{"formula": "AlAs", "case": "under biaxial strain of -2.4% in the (110) plane", "xc": "r²SCAN", "remark": "doubtful: the result may have an error that comes from the set-up or the analysis", "electron effective mass [mₑ]": 0.32, "expt.": "unstrained AlAs (F-43m): electron mass = 0.71 m_e (low temperature)"}